Q: What does PBEsol, with HSE06's band energies give for the zinc antimonide ZnSb2 in Pna2_1 (carriers: electrons) (remark: not converged)?
A: The electron mobility along the highest-mobility axis (full matrix elements) is 480 cm²/(V s), the weighted electron mobility μ(m*_DOS/me)^(3/2) is 340 cm²/(V s) and the electron momentum relaxation time is 75 fs.